Computed values

At the r2SCAN + SOC level, O4RhTa [I41md] (remark: The undoped crystal's own electrons and holes change the coefficient by 10 μV/K or more up to 10¹⁸ per cm³ at 900 K, and the second set's often at heavier doping and lower temperature too. Those values hang on the gap, and on giving electrons and holes the same relaxation time. r2SCAN usually makes a gap too narrow. HSE06 gives these bands a gap of 2.72 eV) shows a relaxation-time-normalized electrical conductivity of the undoped crystal at 600 K of 3.3e-05 ×10¹⁸ per Ω m s and a relaxation-time-normalized electrical conductivity of the undoped crystal at 900 K of 0.0038 ×10¹⁸ per Ω m s. According to r2SCAN, Li12Na3O16RbSi4 [I4/m] has a static dielectric constant ε0 of 7.9. At the r2SCAN level, Au4La3Pt2 [C2/m] shows an average La Bader charge of 1.67 e, an average Pt Bader charge of -1.07 e and an average Au Bader charge of -0.72 e. At the PBEsol level, CdGa4P4Se [R3m] (-1% uniaxial strain along [0001]) shows a lowest ω_opt(Γ) (< 0 if imaginary) of 34.41 cm^-1. At the r2SCAN+rVV10 level, V(S)^× in Bi3O2S3 [I4/mmm] (site 4e at 0 0 0.48, S-rich) shows a defect formation enthalpy ΔHf of 0.74 eV. At the r2SCAN level, Fe2Se2Y7 [Imm2] shows a calculated Eg of 0.00 eV. According to r2SCAN with HSE06 band edges, Cu(i) in Cu2GeS3 [Imm2] (in the growth that favours it most) has a formation energy in the +1 charge state with the Fermi level at the valence band maximum of 1.17 eV, a formation energy in the 0 charge state with the Fermi level at the valence band maximum of 1.79 eV and a formation energy in the -1 charge state with the Fermi level at the valence band maximum of 2.96 eV. According to HSE06, Te(i) in sulvanite-type Cu3TaTe4 has an E(+2/+1) - E_VBM of 0.06 eV, an E_CBM - E(+2/+1) of 1.66 eV, an E(+1/0) - E_VBM of 0.54 eV, an E_CBM - E(+1/0) of 1.18 eV, an E(0/-1) - E_VBM of 1.69 eV and an E_CBM - E(0/-1) of 0.02 eV. At the r2SCAN+rVV10 level, Nb3V3S8 [Pmm2] shows a compression modulus of 100 GPa. According to r2SCAN + SOC, BaCaSi [Pnma] (remark: The undoped crystal's own electrons and holes change the coefficient by 10 μV/K or more up to 10¹⁹ per cm³ at 600 K and up to 10²⁰ at 900 K, and the second set's often at heavier doping and lower temperature too. Those values, of which some even have their sign reversed, hang on the gap, and on giving electrons and holes the same relaxation time. r2SCAN usually makes a gap too narrow. HSE06 gives these bands a gap of 0.68 eV) has a conductivity-to-relaxation-time ratio (undoped, c direction, 300 K) of 0.00022 ×10¹⁸ per Ω m s, a conductivity-to-relaxation-time ratio (undoped, c direction, 600 K) of 0.046 ×10¹⁸ per Ω m s and a conductivity-to-relaxation-time ratio (undoped, c direction, 900 K) of 0.35 ×10¹⁸ per Ω m s. At the r2SCAN + SOC level, holes in AgZnInTe3 [Cm] (remark: The undoped crystal's own electrons and holes change the coefficient by 10 μV/K or more up to 10¹⁸ per cm³ at 600 K and up to 10¹⁹ at 900 K, and the second set's often at heavier doping and lower temperature too. Those values hang on the gap, and on giving electrons and holes the same relaxation time. r2SCAN usually makes a gap too narrow. HSE06 gives these bands a gap of 0.87 eV) shows a peak relaxation-time-normalized power factor at 300 K of 6.8 ×10¹⁰ W/(m K² s), a peak relaxation-time-normalized power factor at 600 K of 18 ×10¹⁰ W/(m K² s) and a peak relaxation-time-normalized power factor at 900 K of 29 ×10¹⁰ W/(m K² s). At the r2SCAN+rVV10 level, CsTbZnSe3 [Cmcm] (at 300 K) shows a 50% quantile of the κL-weighted phonon frequency distribution of 40 cm^-1 and a 90% quantile of the κL-weighted phonon frequency distribution of 105 cm^-1. According to r2SCAN, Co2IrNi5 [Immm] has a N(EF) including spin-orbit coupling of 1.12 per eV per atom and a cohesive energy per atom with spin-orbit coupling (SOC) of 4.74 eV per atom. According to PBEsol, CoF6Sn [I4/m] (spins ferromagnetic) has a total magnetic moment per atom of 0.38 μ_B/atom. At the HSE06+D3 level, an ultrathin sheet of Hf4S8Te2Zr [C2/m] (1 layer) shows a cleaving energy of 0.20 J/m2. According to r2SCAN, Ti2Pd3 [C2/m] has a calculated Eg of 0.00 eV. At the GLLB-SC level, GeSi3 [Pmmn] shows a calculated Eg of 0.95 eV. According to DD-RSH-CAM, Se(Hg) in HgSe4Zn3 [Pmn21] (remark: further charges may be stable) has an E(+2/+1) - E_VBM of 0.22 eV, an E_CBM - E(+2/+1) of 1.98 eV, an E(+1/0) - E_VBM of 0.51 eV, an E_CBM - E(+1/0) of 1.68 eV, an E(0/-2) - E_VBM of 1.82 eV and an E_CBM - E(0/-2) of 0.38 eV. According to r2SCAN + SOC, holes in HgAl2Se4 [Fd-3m] (remark: The undoped crystal's own electrons and holes change the coefficient by 10 μV/K or more up to 10¹⁸ per cm³ at 900 K, and the second set's often at heavier doping and lower temperature too. Those values hang on the gap, and on giving electrons and holes the same relaxation time. r2SCAN usually makes a gap too narrow. HSE06 gives these bands a gap of 1.27 eV) has a S (900 K, doping 1e+18 cm⁻³) of 437 uV/K, a S (900 K, doping 1e+19 cm⁻³) of 536 uV/K, a S (900 K, doping 1e+20 cm⁻³) of 343 uV/K and a S (900 K, doping 1e+21 cm⁻³) of 151 uV/K. At the PBEsol + SOC level, RuSn2 [I4/mcm] shows a temperature coefficient of resistivity at 300 K of 0.35 % per K, a ρ(77 K) of 4.6 uOhm cm, a 8 nm wire resistivity at 300 K along the best of three axes of 33 uOhm cm, a current-weighted carrier mean free path ℓ (300 K) of 5.3 nm, a transport relaxation time τtr (Drude model, 300 K) of 7.6 fs and an electronic part of the thermal conductivity at 300 K derived from the electrical resistivity via the W–F law of 32 W/mK. According to HSE06, Br4CrK2 [P4/mmm] has a calculated Eg of 4.23 eV. At the r2SCAN level, TlMnUS3 [Cmcm] shows a dNN(Mn–S) of 2.36 angstrom, a dNN(U–S) of 2.78 angstrom and a dNN(Tl–S) of 3.32 angstrom. According to r2SCAN, BaPdSi2Sn [I4mm] (+3% shear strain between [001] and [110]) has a lowest ω_opt(Γ) (< 0 if imaginary) of 86.64 cm^-1. At the r2SCAN level, AlInN2 [I-42d] shows a dNN(Al–N) of 1.90 angstrom and a dNN(In–N) of 2.16 angstrom.